First-principles data

According to r²SCAN+rVV10, C7H5ClN2O3 in P21/c has a number of electrons in occupied 2p states per C atom of 2.6, a carbon 2p band centre (filled states only, valence band top at zero) of -4.60 eV, a number of electrons in occupied 1s states per H atom of 0.6, a hydrogen 1s band centre (filled states only, valence band top at zero) of -5.94 eV, a number of electrons in occupied 2p states per O atom of 4.5 and an oxygen 2p band centre (filled states only, valence band top at zero) of -2.95 eV. At the DFT (r2SCAN) level, intermetallic YScPt4Ga2 in P-6m2 shows a number of electrons in occupied 4s states per Ga atom of 1.2, a DOS-weighted average of E − EF over occupied Ga 4s states of -7.10 eV, a number of electrons in occupied 4p states per Ga atom of 2.3 and a DOS-weighted average of E − EF over occupied Ga 4p states of -3.76 eV. At the DFT (r2SCAN) level, Cu6InAl6 in Immm shows a number of electrons in occupied 3d states per Cu atom of 9.7, a DOS-weighted average of E − EF over occupied Cu 3d states of -3.93 eV, a number of electrons in occupied 5s states per In atom of 1.1, a DOS-weighted average of E − EF over occupied In 5s states of -5.02 eV, a number of electrons in occupied 5p states per In atom of 2.0 and a DOS-weighted average of E − EF over occupied In 5p states of -4.64 eV. At the DFT (r2SCAN) level, intermetallic YMgAl4 in Immm shows a number of electrons in occupied 4d states per Y atom of 2.5, a DOS-weighted average of E − EF over occupied Y 4d states of -2.05 eV, a number of electrons in occupied 3p states per Al atom of 2.4 and a DOS-weighted average of E − EF over occupied Al 3p states of -3.04 eV.